DFT results

| formula | symmetry | system | functional | remark | result |
|---|---|---|---|---|---|
| Sr4WN4Cl2 | P21/m | - | r2SCAN | - | mean electron mass 0.56 m_e |
| Ni3Sb | I4/mmm | - | PBEsol | - | density of states within about 0.2 eV of the Fermi level 0.751 states/eV per atom; mean Fermi velocity 3.891 10⁵ m/s; shear modulus (Hill average) 59.68 GPa; Young's modulus (Hill average) 162.4 GPa; elastic constant C11 262.6 GPa; elastic constant C12 147.7 GPa |
| Re-Pd-Cu compound Re2Pd5Cu | I4/mmm, #139 | - | r2SCAN | - | density of states within about 0.4 eV of the Fermi level 0.858 states/eV per atom; spin polarisation near the Fermi level 2.96 %; largest spin moment on one atom 2.159 μB |
| potassium silver titanium sulfide (K2Ag2TiS4) | P4_2/mcm, #132 | - | r²SCAN+rVV10 | - | volume 24.6 Å³/atom |
| antiferrodistortive strontium titanate | - | Mg_Ti | HSE06 | sensitive to the host's soft mode; the perfect host can distort, which the reference lacks; the host may rearrange around Mg_Ti(0) | metastable transition level above valence band (0/-1) 1.05 eV; metastable transition level below conduction band (0/-1) 2.34 eV |
| Zn3TeSe2 | Cc | (33-1) surface, ending in Zn2TeSe2 over Zn, from the bulk band edges | HSE06 | - | surface electron affinity 3.67 eV |
| cesium palladium thorium telluride (Cs2Pd2ThTe4) | C2/m, #12 | - | r²SCAN+rVV10 | - | field gradient Vzz (Cs) -6.72 ×10²¹ V/m²; field gradient's asymmetry (Cs) 0.24; quadrupole coupling size (Cs) 0.557 MHz; highest NQR line (Cs) 0.119 MHz; field gradient Vzz (Pd) -9.21 ×10²¹ V/m²; field gradient's asymmetry (Pd) 0.92 |
| magnesium tantalum nitride (Mg2TaN3) | C2/c, #15 | -1.5% uniaxial strain along [010] | r2SCAN | - | volume 12.2 Å³/atom |
| hafnium iron boride (HfFeB4) | Cmmm, #65 | - | r2SCAN | - | mean Bader charge (Hf) 1.94 e; mean Bader charge (Fe) 0.40 e; mean Bader charge (B) -0.59 e |
| AgH4Li3Se4 | P2, #3 | - | LDA | - | hole mass (harmonic mean over directions) 0.659 m_e |
| indium chromium telluride (InCrTe2) | P-3m1, #164 | - | r²SCAN+rVV10 | - | computed band gap 0.00 eV |
| MoS4Se2W2 | P-6m2, #187 | - | r²SCAN and r²SCAN+rVV10 | signs depend on the cell's orientation | ions' part of the Pockels coefficient (r22) -0.01 pm/V |